We ran r2SCAN meta-GGA on KBeAmF6 (P21/m) and found that its E_hull is 10 meV/atom, its cohesion energy is 5.02 eV atom⁻¹, its theoretical density is 5.30 g/cm^3 and its formation energy per atom including spin-orbit coupling is -3.675 eV atom⁻¹. When Co2VSi (Fm-3m) is calculated with r2SCAN meta-GGA, the orientation-averaged linear CTE (100 K) is 3.8 ppm/K, the orientation-averaged linear CTE (200 K) is 7.3 ppm/K, the orientation-averaged linear CTE (300 K) is 8.4 ppm/K, the orientation-averaged linear CTE (400 K) is 8.9 ppm/K, the orientation-averaged linear CTE (500 K) is 9.2 ppm/K and the orientation-averaged linear CTE (700 K) is 9.4 ppm/K. We ran r²SCAN+rVV10 on monoclinic MnSbSe4 (P2/m) (evaluated at temperature T = 300 K) and found that its percentage ratio of third-order to harmonic forces under classical thermal sampling is 19, its percent 4-phonon contribution to τ⁻¹ of heat-carrying phonons is 5 and its tunnelling contribution as a percentage of thermal conductivity is 1. We ran r2SCAN meta-GGA on Ta4ZnGa (P4/mcc) and found that its Fermi-level DOS including spin-orbit effects is 0.59 per eV per atom. When Li3MgPt2 (Pmm2) is calculated with r²SCAN+rVV10, the net magnetization is 0.00 μB/atom. When cubic Zr6GaBi (Pm-3) is calculated with r2SCAN meta-GGA, the DOS(EF) is 0.88 per eV per atom. We ran r²SCAN+rVV10 on delafossite TlYbSe2 and found that its distance between the nearest ytterbium and selenium atoms is 2.84 angstrom and its distance between the nearest thallium and selenium atoms is 3.24 angstrom. We ran r²SCAN+rVV10 on orthorhombic BaSr2MnS4 (Cmcm) and found that its E_hull is 41 meV/atom, its cohesion energy is 4.85 eV atom⁻¹ and its theoretical density is 3.85 g/cm^3. We ran r2SCAN meta-GGA on tetragonal Nb2Pd3Cu (P4/mmm) and found that its calculated energy band gap is 0.00 eV. When As on Si's site next to a vacancy of O in α-quartz SiO2 (P3221) is calculated with HSE06 hybrid DFT (remark: the host may rearrange around As_Si–v_O(+2); As_Si–v_O(+2) may not be converged), the binding energy Eb for p-type limit, EF = Ev (energy released on pairing) is -1.67 eV. When Zn incorporated on the Mn sublattice (site 2 of 2) in rhombohedral CrMn3S6 (R-3) (on 1 of 9 sublattice sites) is calculated with HSE06 hybrid DFT, the density of electronic states g(E) within roughly 0.4 eV on either side of the Fermi level is 0.205 states/eV per atom, the spin polarisation of the electronic states near the Fermi level is 99.00 %, the net μ_spin per cell is 22 μ_B and the highest spin moment of any atom is 4.474 μ_B. We ran SevenNet-l3i5 (machine-learned potential) on cubic LiNi3C (Pm-3m) and found that its lowest optical phonon frequency at Γ (imaginary shown as negative) is 78.85 cm⁻¹. We ran OFR2 on tetragonal MnIr5Al4 (P4/mmm) and found that its density of electronic states g(E) within roughly 0.2 eV on either side of the Fermi level is 0.227 states/eV per atom, its spin polarisation of the electronic states near the Fermi level is 54.27 % and its highest spin moment of any atom is 3.732 μ_B. When the (1 0 0) tetragonal SrRuPF surface (P4/nmm) (slab thickness = 14.0 Å) is calculated with DFT (PBEsol), the work function is 3.61 eV. We ran rev-vdW-DF2 on orthorhombic AuGe2 (Pbca) and found that its ΔHf is 0.04 eV atom⁻¹. When tetragonal NaMgP (P4/nmm) is calculated with r2SCAN meta-GGA, the effective mass of electrons in the (001) plane is 0.40 m_0 and the me*[001] is 0.41 m_0. When orthorhombic Pd6Au5S (Immm) is calculated with r2SCAN meta-GGA, the ΔHf is -0.11 eV atom⁻¹. When cubic ScZr3 (Pm-3m) (without spin polarization) is calculated with r2SCAN meta-GGA, the calculated energy band gap is 0.00 eV. When 119Sn Mössbauer spectroscopy of orthorhombic InGaSn2S5 (Cmc2_1) is calculated with r²SCAN+rVV10, the mean isomer shift δ with respect to CaSnO3 or SnO2 is 3.63 mm/s. When MgHg2MnTe4 (P-4m2) is calculated with HISS (remark: not the ground state), the lowest optical phonon frequency at Γ (imaginary shown as negative) is 25.13 cm⁻¹. We ran r²SCAN shifted to the HSE06 gap on Ba3Te2O9 (P63/mmc) and found that its long-wavelength index of refraction is 1.88, its ε_inf is 3.55, its n(589 nm) is 1.91, its double refraction at long wavelengths is 0.009, its birefringence at 589 nm is 0.009 and its Abbe number (νd) is 43. When AuNb2Te4 (P3m1) is calculated with r²SCAN+rVV10, the reflectance at a wavelength of 450 nm is 38 %, the reflectance at a wavelength of 550 nm is 44 %, the reflectance at a wavelength of 633 nm is 44 % and the reflectance at a wavelength of 650 nm is 43 %. We ran r²SCAN+U on monoclinic InWO4 (P2/c) and found that its ΔHf is -2.04 eV atom⁻¹. When the (10-1) surface of MnIn2Zr2S6 (C2/m) (ending in 3 S over MnIn2Zr2) is calculated with r2SCAN meta-GGA, the surface energy is 0.37 J/m^2. When the 57Fe Mössbauer spectrum of FeTeS (Pmn21) is calculated with r2SCAN meta-GGA, the δIS (Fe, rel. to α-Fe) is 0.41 mm/s, the quadrupole splitting ΔEQ of Fe is -0.44 mm/s, the electric field gradient Vzz at Fe is -2.61 ×10²¹ V/m² and the Fe-site field-gradient asymmetry parameter is 0.25. We ran HSE06+BSE on trigonal KInMo2O8 (P-3m1) (using the RbInMo2O8 cell parameters) and found that its binding energy Eb of the lowest-energy direct exciton is 2.481 eV, its first bright exciton energy EX is 3.926 eV and its n at 589 nm including e–h interaction is 1.800. When N on Se's site in alpha-SnSe (Pnma) is calculated with HSE06 hybrid DFT, the acceptor ionization energy (0/-) is 0.00 eV and the trap depth Ec − Et (0/-) is 1.04 eV. We ran r2SCAN meta-GGA on tetragonal CoRu4Al5 (P4/mmm) and found that its electric field gradient Vzz at Co is -3.24 ×10²¹ V/m², its Co-site field-gradient asymmetry parameter is 0.77, its abs(CQ) for Co is 32.9 MHz and its highest nuclear quadrupole resonance frequency of cobalt is 6.60 MHz. We ran r²SCAN+rVV10 on monoclinic Ca3DyBi3 (Cc) (remark: 4f levels left out) and found that its E_hull is 0.0 meV/atom, its theoretical density is 7.00 g/cm^3 and its formation energy per atom including spin-orbit coupling is -1.073 eV atom⁻¹. When cubic K2B12H12 (Fm-3) (evaluated at temperature T = 600 K) is calculated with r2SCAN meta-GGA, the 90% thermal conductivity accumulation frequency at 100 nm grain size is 98 cm⁻¹. When Ni8Ga (I4/mmm) is calculated with r²SCAN with spin–orbit coupling, the magnetic anisotropy constant K is -0.37 MJ/m³, the E_MAE is -0.028 meV per magnetic atom and the μ₀M_spin is 0.51 T. When the (10-10) trigonal SrCaVF6 surface (P-31c) (terminated by VF2 (out of CaVF2) over 2 F, Ca (out of CaVF2) and 2 F, from the bulk band edges) is calculated with HSE06 hybrid DFT, the surface electron affinity (EA) is 0.56 eV.